Computed values

With WC, we obtain for cubic ZrAu3S4 (P-43m) a N(E) within ~0.2 eV of E_F of 0.907 states/eV per atom. Calculations on tetragonal TiW8 (I4/mmm) with r²SCAN+rVV10 yield a N(E) within ~0.2 eV of E_F of 0.323 states/eV per atom.